{"compound": "H6O2ICl", "space_group": "R3m, No. 160", "system": "-2% biaxial strain parallel to (0001)", "method": "optB88-vdW", "remark": "doubtful: it relaxed to a cell whose proportions differ from the given one's by over 8%", "calculated E_g (direct) [eV]": 4.829}
{"compound": "Ir2SbAsS2", "space_group": "P2_1, No. 4", "system": "applied [100]–[010] shear of +6.75%", "method": "HLE17", "calculated E_g (direct) [eV]": 1.403}
{"compound": "Mg2Cd3ZnS6", "space_group": "P-4m2", "method": "HSE06", "calculated E_g (direct) [eV]": 2.927}
{"compound": "LaAlSe2", "space_group": "P2_1, No. 4", "system": "lattice parameters set to LaGaSe2 values", "method": "PBE0", "calculated E_g (direct) [eV]": 1.649}
{"compound": "CsCN5O2", "space_group": "Cc", "method": "HSE06", "calculated E_g (direct) [eV]": 4.473}
{"compound": "AsAt3", "space_group": "R-3, No. 148", "method": "DD-r2SCANH", "calculated E_g (direct) [eV]": 2.122}
{"compound": "Cd4HgZnS6", "space_group": "P3m1, No. 156", "system": "lattice parameters set to Cd4HgZnSe6 values", "method": "PBEsol", "calculated E_g (direct) [eV]": 0.405}
{"compound": "Ga3Al2P3Sb2", "space_group": "R3m", "system": "on the lattice of Ga3Al2P3As2", "method": "HSEsol", "calculated E_g (direct) [eV]": 0.653}